r2SCAN+rVV10 gives Si0.58Al0.33B0.09O1.79 glass (remark: a learned potential made the glass) a clamped-ion relative permittivity of 2.31 and a static permittivity εs of 4.88.
r2SCAN+rVV10 gives Zn0.54In0.31Al0.15O1.23 glass (remark: a learned potential made the glass) a clamped-ion relative permittivity of 4.07 and a static permittivity εs of 13.2.
r2SCAN+rVV10 predicts that silicon aluminum oxynitride glass (Si0.85Al0.15O0.77N0.77) (remark: a learned potential made the glass) has a clamped-ion relative permittivity of 3.22 and a static permittivity εs of 6.90.
r2SCAN+rVV10 gives amorphous Hf57Al43 oxynitride with 22% N (remark: a learned potential made the glass) a clamped-ion relative permittivity of 4.37 and a static permittivity εs of 18.4.
r2SCAN+rVV10 gives Sn0.53Si0.27Ga0.2O1.9 glass (remark: a learned potential made the glass) a clamped-ion relative permittivity of 3.50 and a static permittivity εs of 10.9.
r2SCAN+rVV10 gives Hf0.57Ti0.23La0.2O1.9 glass (remark: a learned potential made the glass) a clamped-ion relative permittivity of 4.53 and a static permittivity εs of 22.5.
r2SCAN+rVV10 predicts that amorphous Al48Ge40Zr12 oxide (remark: a learned potential made the glass) has a clamped-ion relative permittivity of 3.20 and a static permittivity εs of 9.97.
r2SCAN+rVV10 predicts that amorphous In84Zn16 oxide (remark: a learned potential made the glass) has a clamped-ion relative permittivity of 4.54 and a static permittivity εs of 16.7.
r2SCAN+rVV10 predicts that amorphous La50Zr50 oxynitride with 25% N (remark: a learned potential made the glass) has a clamped-ion relative permittivity of 5.09 and a static permittivity εs of 25.5.
r2SCAN+rVV10 predicts that silicon-carbon-nitrogen glass (36 at.% Si, 29 at.% C and 35 at.% N, 2.756 g/cm3) (remark: a learned potential made the glass) has a clamped-ion relative permittivity of 5.43 and a static permittivity εs of 9.40.
r2SCAN+rVV10 gives Al0.39Hf0.37Zr0.24O1.8 glass (remark: a learned potential made the glass) a clamped-ion relative permittivity of 4.01 and a static permittivity εs of 18.2.
r2SCAN+rVV10 gives Mg0.39Al0.35Si0.26O1.44 glass (remark: a learned potential made the glass) a clamped-ion relative permittivity of 2.66 and a static permittivity εs of 7.65.
r2SCAN+rVV10 predicts that aluminum boron oxynitride glass (Al0.53B0.47O1.186N0.209) (remark: a learned potential made the glass) has a clamped-ion relative permittivity of 2.72 and a static permittivity εs of 6.46.
r2SCAN+rVV10 gives Ta0.31Ti0.31Si0.17Te0.21O2.16 glass (remark: a learned potential made the glass) a clamped-ion relative permittivity of 4.13 and a static permittivity εs of 16.8.
r2SCAN+rVV10 gives Se0.53S0.26Ge0.13Te0.08 glass (remark: a learned potential made the glass) a clamped-ion relative permittivity of 6.39 and a static permittivity εs of 8.38.
r2SCAN+rVV10 gives silicon boron oxynitride glass (Si0.78B0.22O1.351N0.359) (remark: a learned potential made the glass; the cells have voids) a clamped-ion relative permittivity of 2.47 and a static permittivity εs of 4.49.